Compound & Symmetry & System & Theory & Result \\
\hline
LaTa3O9 & C2/m & holes & HSE06 + spin-orbit coupling & thermopower at 600 K for a doping level of 1e+18 cm⁻³ 765 uV/K; thermopower at 600 K for a doping level of 1e+19 cm⁻³ 566 uV/K; thermopower at 600 K for a doping level of 1e+20 cm⁻³ 368 uV/K; thermopower at 600 K for a doping level of 1e+21 cm⁻³ 171 uV/K \\
C26H20CoN10S2 & #12 & - & r2SCAN+rVV10 shifted to the HSE06 gap & refractive index n at 589 nm for polarisation normal to (100) 1.66; refractive index for 589 nm light polarised parallel to the b-axis 1.78; index of refraction along c at a wavelength of 589 nm 1.96 \\
Fe3Ni5 & #166 & (0001) plane strained biaxially by +0.8% & MEAM (force field) & volume 11.5 Å^3/atom \\
LaP2Pt7Sb2 & #139 & - & DFT (r2SCAN) & spectral reflectance R(λ) at 450 nm 58 %; spectral reflectance R(λ) at 550 nm 55 %; spectral reflectance R(λ) at 633 nm 57 %; spectral reflectance R(λ) at 650 nm 57 % \\
AlNb2O8V & #8 & FM & DFT (PBEsol) & maximum local spin moment 1.656 μB \\
As3BaZnZr & #11 & - & r2SCAN+rVV10 & 5p-projected electron count per Ba site in the occupied bands 6.0; EF-referenced center of mass of the occupied Ba 5p partial DOS -13.08 eV; 4d-projected electron count per Zr site in the occupied bands 2.9; 3d-projected electron count per Zn site in the occupied bands 10; EF-referenced center of mass of the occupied Zn 3d partial DOS -7.05 eV; 4s-projected electron count per As site in the occupied bands 1.7 \\
Pd3Ti5 & #123 & - & DFT (r2SCAN) & ΔEf -0.46 eV/atom \\
GaHNaP & #156 & - & DFT (r2SCAN) & bulk modulus B 41 GPa \\
Au2Zn3Ga & Pmc21 & - & DFT (r2SCAN) & spectral reflectance R(λ) at 450 nm 73 %; spectral reflectance R(λ) at 550 nm 76 %; spectral reflectance R(λ) at 633 nm 76 %; spectral reflectance R(λ) at 650 nm 77 % \\
Y3AlN & Pm-3m & - & DFT (r2SCAN) & mean net atomic charge of Y from Bader analysis 1.48 e; mean net atomic charge of Al from Bader analysis -2.34 e; mean net atomic charge of N from Bader analysis -2.09 e \\
Al5Cu3Sr & #63 & - & DFT (r2SCAN) & volume 17.7 Å^3/atom \\
GeN2Zr3 & #194 & - & DFT (r2SCAN) & hyperbolic window width 0.00 eV; avg. Im ε_inter for λ from 800 to 2500 nm 45 \\
Cs3F3O3Te & #146 & - & r2SCAN+D4 & volume 21.4 Å^3/atom \\
Ba5FSb3 & #140 & interstitial fluorine diffusion, ion charge: -1, path: the easiest & r2SCAN+rVV10 on a learned potential's paths & diffusion barrier 0.72 eV \\
Ca2Na3O6Os & #12 & - & DFT (r2SCAN) & avg. Bader vol. (Na) 8.3 Å³; avg. Bader vol. (Ca) 11.4 Å³; avg. Bader vol. (Os) 11.3 Å³; avg. Bader vol. (O) 15.4 Å³ \\
Ca3Ge2Si2 & #71 & - & DFT (r2SCAN) & distance between nearest silicon atoms 2.37 Å; Ge–Si nearest-neighbor distance 2.45 Å; Ca–Ge nearest-neighbor distance 3.06 Å; Ca–Si nearest-neighbor distance 3.09 Å \\
BaIn9Pd2 & #191 & - & DFT (r2SCAN) & plasma frequency 4.00 eV; √⟨v_F²⟩ 6.47 ×10⁵ m/s; ρ0 × λ 21.3 ×10⁻¹⁶ Ω m²; ωp,min 3.93 eV; ħω_p (max) 4.12 eV; ρλ product along the best axis 18.9 ×10⁻¹⁶ Ω m² \\
AlV3O9 & C2/c & Mg on Al's site & r2SCAN with HSE06 band edges & number of unpaired spins in charge state +1 0.00; number of unpaired spins in charge state 0 1; number of unpaired spins in charge state -1 0.00 \\
AgAu2Sr5 & #140 & - & DFT (r2SCAN) & density of states at the Fermi level with spin-orbit coupling 0.61 per eV per atom \\
Co3Fe2 & #139 & - & WC & density of states N(E) averaged over approximately EF ± 0.4 eV 0.908 states/eV per atom; spin polarization near EF -58.36 %; maximum local spin moment 2.585 μB \\
LaO12Y7 & #15 & - & hybrid DFT (HSE06) & ε∞ 3.59; min. optical phonon freq. (Γ point) 76 1/cm; maximum phonon frequency ω_max at Γ (with NAC) 620 1/cm \\
V2Pt3Se5Te5 & P1 & neutral Te interstitial, 30-atom cell & PBEsol+DMFT & maximum long-time d-shell magnetic moment in the paramagnetic phase 1.281 μB; largest instantaneous d-electron local moment 2.151 μB \\
CaFr2Te2 & #72 & - & DFT (PBEsol) & transverse elastic wave velocity in the polycrystal 0.924 km/s; Debye temperature from elastic constants 84.39 K \\
La8Al & I4/mmm & - & DFT (r2SCAN) & ρλ along the worst axis 18.9 ×10⁻¹⁶ Ω m² \\